Calculated properties

r2SCAN predicts that orthorhombic Zn6Cu6Zr (Immm, no. 71) has a bulk modulus of 129 GPa.
r2SCAN predicts that hexagonal Pd7Mg12Ca2 (P-6, no. 174) has a bulk modulus of 64 GPa.
r2SCAN predicts that CaMg3Pd (Cmmm) has a bulk modulus of 44 GPa.
r2SCAN gives CaCoPN (P4/nmm) a bulk modulus of 146 GPa.
r2SCAN+U gives cubic Fe4MgCu3O12 (Im-3, no. 204) a bulk modulus of 202 GPa.
r2SCAN gives rhombohedral ZnAgCu2Sc4 (R-3m, no. 166) a bulk modulus of 90 GPa.
EAM (force field) gives Fe6PtPdAg2 (P4mm) (remark: doubtful: it relaxed to a cell whose proportions differ from the given one's by over 8%) a bulk modulus of 141 GPa.
PBEsol predicts that tetragonal NbNa2CsO4 (I-42m, no. 121) has a bulk modulus of 41 GPa.
r2SCAN gives monoclinic HgCu2SiSe2S2 (C2, no. 5) a bulk modulus of 73 GPa.
PET-OMat-S (machine-learned potential) predicts that Ta4GaAlC2 (P-6m2) has a bulk modulus of 187 GPa.
MACE-MPA-0 (machine-learned potential) predicts that cubic Ir6ZrHfB (F-43m, no. 216) has a bulk modulus of 292 GPa.
PBEsol gives tetragonal AlIn2ScN4 (I-4, no. 82) a bulk modulus of 153 GPa.
HSE06 predicts that trigonal Cd2NaCsSb2 (P-3m1, no. 164) has a bulk modulus of 25 GPa.
r2SCAN gives rhombohedral Ta2Ca3Na2O9 (R32, no. 155) a bulk modulus of 71 GPa.
r2SCAN gives Sc4CS3 (Cmmm) a bulk modulus of 115 GPa.
r2SCAN predicts that trigonal TaTlTeO6 (P312, no. 149) has a bulk modulus of 59 GPa.